Calculated properties

Calculations on LaRhCu2 (Pmmn) with DFT (r2SCAN) yield an optical reflectivity R at 450 nm of 50 %, an optical reflectivity R at 550 nm of 51 %, an optical reflectivity R at 633 nm of 52 % and an optical reflectivity R at 650 nm of 53 %.

With DFT (r2SCAN), we obtain for Ca2YNpN4 (#10) a theoretical minimum vertical gap between the valence and conduction bands of 0.38 eV and a theoretical E_gap with SO coupling of 0.35 eV.

Calculations on CrPSe4 (#12) with r2SCAN+rVV10 yield an average on-site IFC (Cr) of 172 N/m, an average on-site IFC (P) of 269 N/m and an average on-site IFC (Se) of 132 N/m.

With N12, we obtain for Nb2PtNi (#139) a formation enthalpy of -0.4 eV/atom.

With DFT (r2SCAN), we obtain for lutetium orthoarsenate (LuAsO4) (#141) a me* in the ab plane of 0.47 m0 and an effective mass of electrons along the crystallographic c axis of 0.40 m0.

Calculations on RbNaMgBr4 (#11) with r2SCAN+rVV10 yield a per-atom electron population of the occupied Rb(4p) states of 6.0, a mean energy of the filled rubidium 4p states measured from the valence band edge of -9.16 eV, a per-atom electron population of the occupied Br(4p) states of 5.7 and a mean energy of the filled bromine 4p states measured from the valence band edge of -1.11 eV.

With DFT-PBEsol, we obtain for Zr4V2Ge5 (#72) a theoretical bandgap of 0.0 eV.

With hybrid DFT (HSE06), we obtain for ScTlSe2O8 (#164) an electron effective mass of 0.60 m0.

Calculations on tungsten(IV) telluride (WTe2) (#187) with r2SCAN+rVV10 shifted to the HSE06 gap yield a theoretical absorption threshold measured from the band-gap energy of 0.00 eV and a limiting efficiency of a 0.5-micrometre-thick solar cell based on the direct absorption spectrum of 32.6 %.

With DFT (r2SCAN), we obtain for Cu2PdGe (I-4m2) a volume per atom of 13 Å3/atom.

With DFT (r2SCAN), we obtain for CaZnIn2 (#63) an unscreened Drude plasma energy of 4.58 eV, a lowest of the three principal unscreened plasma energies of 4.46 eV, a lowest plasmon excitation energy of 11.43 eV, a LSPR quality factor −ε′/ε″ (λ = 633 nm) of 0.13, an opaque-surface solar absorptance α_sol of 36 % and a daylight transmission at 10 nm thickness of 14 %.

Calculations on amorphous Si0.15C0.51O0.05H0.29 (ρ = 2.197 g/cm³) with r2SCAN+rVV10 (remark: a learned potential made the glass; this method failed its lab check; its conductivities tend to be low) yield a thermal conductivity at 100 K from Allen-Feldman theory of 0.391 W/(m K), a thermal conductivity at 150 K from Allen-Feldman theory of 0.593 W/(m K), a thermal conductivity at 200 K from Allen-Feldman theory of 0.746 W/(m K), a thermal conductivity at 250 K from Allen-Feldman theory of 0.862 W/(m K), a thermal conductivity at 400 K from Allen-Feldman theory of 1.07 W/(m K) and a thermal conductivity at 500 K from Allen-Feldman theory of 1.15 W/(m K).